Calculated properties

1. ordered CdSe0.75S0.25 [R3m], temperature: 300, mass of: Cd, mass: 200.6: Boltzmann equation in r²SCAN, with Cd's mass set to 200.6 average lattice thermal conductivity at 300 K (BTE, r2SCAN) with the atomic mass of one element changed 5.26 W/m-K, maximum directional κL at 300 K from the r2SCAN phonon Boltzmann transport equation with one element's mass modified 5.31 W/m-K, smallest principal component of the lattice thermal conductivity tensor at 300 K from the Boltzmann transport equation with r²SCAN and a modified mass for one element 5.24 W/m-K, lattice thermal conductivity anisotropy κ_max/κ_min at 300 K with one element's mass changed (BTE, r2SCAN) 1.01, r2SCAN BTE isotope-pure κph at T = 300 K, averaged over directions, with one element assigned a different mass 5.46 W/m-K, mean fractional linewidth ⟨Γ/ω⟩ at T = 300 K from the phonon BTE (r2SCAN, one element assigned a different mass) 1.06 %
2. PdGa2 [Fm-3m], temperature: 300, mass of: Ga, mass: 114.8: Boltzmann equation in r²SCAN, with Ga's mass set to 114.8 (remark: without scattering by electrons; metallic, and in good metals electrons carry most of the heat; the lattice part leaves out scattering by electrons, so may be too high) average lattice thermal conductivity at 300 K (BTE, r2SCAN) with the atomic mass of one element changed 1.53 W/m-K, maximum directional κL at 300 K from the r2SCAN phonon Boltzmann transport equation with one element's mass modified 1.53 W/m-K, smallest principal component of the lattice thermal conductivity tensor at 300 K from the Boltzmann transport equation with r²SCAN and a modified mass for one element 1.53 W/m-K, lattice thermal conductivity anisotropy κ_max/κ_min at 300 K with one element's mass changed (BTE, r2SCAN) 1.00, r2SCAN BTE isotope-pure κph at T = 300 K, averaged over directions, with one element assigned a different mass 1.54 W/m-K, κL along a at 300 K (BTE, r2SCAN, one element's mass modified) 1.53 W/m-K